First-principles data

Crystal  Symmetry  Functional  Remark  Result
In4GaSb3As2  Cm  DFT-PBEsol  -  unit cell volume 610.5 Å³; number of formula units Z 2; volume per atom 30.53 Å³
Cs  Fm-3m  DFT-HSE06  -  unit cell volume (4 atoms) 483.8 Å³; volume per atom 121.0 Å³
Cu$_{3}$AgZn$_{2}$Si$_{2}$S$_{8}$  P1, no. 1  DFT-PBEsol  -  unit cell volume (Z = 1) 291.0 Å³
Rb$_{2}$PtH$_{3}$Br$_{3}$  P31m, no. 157  r2SCAN+rVV10  -  unit cell volume (Z = 1) 214.3 Å³; volume per atom 23.81 Å³
AgAu$_{2}$Bi  F-43m, no. 216  DFT-PBE  -  unit cell volume 337.2 Å³; number of atoms in the cell 16; volume per atom 21.07 Å³
BiSb  Pmma, no. 51  r2SCAN+rVV10  -  unit cell volume (Z = 2) 132.4 Å³; volume per atom 33.11 Å³
HgCr2Se4  Fd-3m  rev-vdW-DF2  -  unit cell volume (56 atoms) 1266 Å³
TaCo2Ag  P4/mmm  vdW-DF-cx  -  unit cell volume 53.01 Å³; number of atoms in the cell 4
Zr$_{2}$Pt$_{2}$Ge  P4/mbm, no. 127  DFT-r2SCAN  -  unit cell volume (Z = 2) 187.6 Å³
VS  P-6m2, no. 187  DFT (LDA)  -  unit cell volume (Z = 1) 24.89 Å³; volume per atom 12.44 Å³
MgInGa$_{2}$  Pmmn, no. 59  DFT-r2SCAN  -  unit cell volume (Z = 2) 163.4 Å³
Cu2BeSiTe4  I-42m  HSE06+D3  -  unit cell volume (Z = 2) 382.7 Å³; volume per atom 23.92 Å³
Hf$_{4}$PtS$_{10}$  C2/m, no. 12  r2SCAN+D3(BJ)  -  unit cell volume (Z = 2) 651.9 Å³; volume per atom 21.73 Å³
CoReO4  Cmmm  r2SCAN+U  -  unit cell volume 129.5 Å³; number of formula units Z 2
NaLi$_{3}$(NH$_{2}$)$_{4}$  I-4, no. 82  r2SCAN+rVV10  -  unit cell volume 279.4 Å³; number of atoms in the cell 32
NaLi$_{4}$La$_{3}$  P4/mmm, no. 123  DFT-r2SCAN  -  unit cell volume 231.7 Å³; number of formula units Z 1
YGe$_{2}$TaO$_{8}$  I-4m2, no. 119  DFT-PBE  -  unit cell volume (Z = 2) 292.8 Å³
Li$_{2}$ZnSnS$_{4}$  I-42m, no. 121  DFT-PBE  -  unit cell volume 347.3 Å³; number of formula units Z 2; volume per atom 21.71 Å³
β-HgS  F-43m  DFT-r2SCAN  -  unit cell volume (Z = 4) 208.3 Å³
δ-NaAsSe$_{2}$  -  PBE+D3  -  unit cell volume (Z = 16) 1593 Å³
La2ScAlO6  P4/mmm  DFT-PBEsol  -  unit cell volume (10 atoms) 119.4 Å³
GaScO3  R32  DFT-r2SCAN  -  unit cell volume (hexagonal axes) 322.7 Å³; number of atoms in the cell 30
Ta$_{2}$Pb  I4/mmm, no. 139  DFT-HSE06  -  unit cell volume 117.7 Å³; number of formula units Z 2
HgZn$_{11}$Ga$_{4}$S$_{16}$Cl$_{4}$  P-4, no. 81  r2SCAN+rVV10  -  unit cell volume (36 atoms) 757.8 Å³; volume per atom 21.05 Å³
Cd2Mg6S5Te3  P3m1  DFT-PBEsol  -  unit cell volume 427.0 Å³; number of formula units Z 1; volume per atom 26.69 Å³
Hf$_{2}$ZrIn$_{3}$  Cmmm, no. 65  DFT-PBEsol  -  unit cell volume 251.5 Å³; number of formula units Z 2
Zn5NiO6  C2/m  DFT-HSE06  -  unit cell volume 231.7 Å³; number of atoms in the cell 24
KCu4In6  P-6m2  DFT (LDA)  -  unit cell volume 213.6 Å³; number of formula units Z 1; volume per atom 19.41 Å³
CuAu-ordered GaAs$_{0.5}$P$_{0.5}$  P-4m2, no. 115  r2SCAN+D3(BJ)  -  unit cell volume 85.60 Å³; number of atoms in the cell 4; volume per atom 21.40 Å³
SrN$_{2}$  I4/mmm, no. 139  DFT-PBEsol  -  unit cell volume (Z = 2) 88.85 Å³
AsF$_{3}$  Ama2, no. 40  MACE-MPA-0+D3(BJ) (machine-learned potential)  doubtful: it relaxed to a cell whose proportions differ from the given one's by over 8%  unit cell volume 289.6 Å³; number of atoms in the cell 16
NbNi  Cmcm, no. 63  DFT-PBEsol  -  unit cell volume 111.9 Å³; number of formula units Z 4